Measurements on TaC0.83 (Fm-3m, B1) yield a Sommerfeld coefficient of 2.1 mJ/(mol K²).